Calculated properties

Q: What does MACE-MPA-0 (machine-learned potential) give for scandium sesquioxide [Pbcn]?
A: The volume of the unit cell is 230.1 Å³ and the number of formula units Z is 4.